YSc2MgC (P4/mmm) by r²SCAN => ρλ along the worst axis 55.8 ×10⁻¹⁶ Ω m²
O1-NiO₂, N-for-O substitution, assuming phase equilibrium with the bulk decomposition products by r²SCAN+rVV10 with HSE06 band edges => formation energy ΔEf with the Fermi level at the center of the bandgap 4.53 eV
rhombohedral SrIn₂P₂ (R-3m), keeping the CaIn₂P₂ lattice by GGA-PBEsol (remark: without LO-TO splitting) => top zone-centre optical mode 289 1/cm
Y2O (I41/amd) by HSE (remark: doubtful: it includes the strain energy of another functional's geometry) => formation enthalpy -1.99 eV/atom
cubic SrTiO₃ (Pm-3m), strained +1.12% in shear between [110] and [001] by SCAN+rVV10 => energy relative to the unstrained structure 0.612 meV/atom, shearing stress 1.451 GPa
Ba3Pt2ZrO9 (P63/mmc), at 600 K by r²SCAN => lattice thermal conductivity 1.9 W/mK, κL (isotopically pure) 1.9 W/mK, lattice thermal conductivity including grain-boundary scattering (100 nm grains) 1.7 W/mK, thermal diffusivity α (lattice only) 0.69 mm²/s, isochoric heat capacity Cv 2.72 MJ/(m³ K), anharmonic linewidth/frequency (heat-capacity-weighted, %) 4.4
tetragonal AcNiGe (P4/nmm) by GGA-PBEsol => magnetic moment 0.00 μB per atom
monoclinic Tl₂Ce₂MnS₆ (C2/m) by r²SCAN+rVV10 => energy above hull (E_hull) 86 meV/atom, cohesive energy (E_coh) 4.59 eV/atom, density 5.22 g/cm3, spin-orbit-corrected formation energy per atom -1.355 eV/atom
monoclinic Y₈O₁₀(O₂)F₂ (C2/m) by r²SCAN => Wulff-averaged surface energy 0.81 J/m², Wulff area fraction of the main facet family 57 %, Wulff shape flatness 2.49, elongation of the Wulff shape 1.15, energy of formation for a particle 5 nanometres in size -3.647 eV/atom
rhombohedral Nb₂MoTe₂Se₄ (R3m) by r²SCAN+rVV10 => abs(m_spin) on Nb (SOC) 0.53 μ_B, total spin magnetic moment with spin-orbit coupling 1.70 μB per formula unit
hexagonal Ba₃Sr₂As₃ (P6₃/mcm) by r²SCAN+rVV10 => Bader volume averaged over Ba sites 31.8 Å3, Bader volume averaged over Sr sites 21.4 Å3, Bader volume averaged over As sites 43.3 Å3
orthorhombic Co₂₁NiPt₂ (Immm), at p = 6 GPa by r²SCAN => magnetic moment 1.69 μB per atom